SrAgMnAs2 (space group I-4m2) | PET-OMat-S (machine-learned potential) | unit-cell volume (10 atoms) 222.5 Å³ | volume per atom 22.25 Å³
cubic GeS (space group Fm-3m) | r2SCAN+rVV10 | unit cell volume 154.5 Å³ | number of atoms in the cell 8
GaSiHS (space group Pnma) | r2SCAN | volume of the unit cell (Z = 4) 292.5 Å³
Nb5Si2 (space group P-1) | r2SCAN | unit-cell volume 239.8 Å³ | number of formula units Z 2 | volume per atom 17.13 Å³
Fe9PdCo2 (space group P4/mmm) | EAM (force field) | cell volume V 141.5 Å³ | number of atoms in the cell 12 | volume per atom 11.79 Å³
NiCuTe (space group F-43m) | MACE-MPA-0 (machine-learned potential) | cell volume V (Z = 4) 200.6 Å³
Si3As4 (space group P-43m) | r2SCANh | unit cell volume 150.8 Å³ | number of formula units Z 1
ordered Mg0.5Zn0.5O (space group Pmn21) | PBEsol | volume of the conventional unit cell 98.79 Å³ | number of atoms in the cell 8
SiSe2 (space group P-3m1) | rev-vdW-DF2 | cell volume (3 atoms) 65.42 Å³
CdNaAs (space group Pca21) | r2SCAN | cell volume (12 atoms) 308.8 Å³ | volume per atom 25.73 Å³
In2ZnCu2S5 (space group Cm) | r2SCAN+D3(BJ)-ATM | volume of the conventional unit cell (Z = 2) 413.0 Å³ | volume per atom 20.65 Å³
Cu4Y (space group I4/mmm) | PET-OMAD-S (machine-learned potential) | conventional cell volume 149.0 Å³ | number of formula units Z 2
In4GaP4Bi (space group R3m) | PET-MAD-S 1.6 (machine-learned potential) | unit-cell volume (hexagonal axes) 800.7 Å³ | number of atoms in the cell 30
cubic perovskite BaCrO3 (space group Pm-3m) | PBEsol (remark: not the ground state) | unit cell volume (Z = 1) 58.74 Å³
ZrTiSi (space group I4/mmm) | r2SCAN+rVV10 | unit-cell volume 211.4 Å³ | number of atoms in the cell 12
FeCoSe3 (space group C2/c) | r2SCAN+rVV10 | cell volume V 1524 Å³ | number of atoms in the cell 80 | volume per atom 19.05 Å³